Calculated properties

Within r2SCAN meta-GGA, a random solid solution of Ca3Ge0.762Sn0.238O (Pm-3m) is found to have a volume per atom of 21.2 Å³/atom.
Within r2SCAN meta-GGA, intermetallic Cu2NiAl (P4/mmm) is found to have a volume per atom of 11.6 Å³/atom.
NaOH·H2O (P21/c) was studied in r2SCAN meta-GGA, where its volume per atom equals 9.2 Å³/atom.
intermetallic Mn9Co4Ga11 (Cm) was studied in r2SCAN meta-GGA, where its volume per atom equals 13.8 Å³/atom.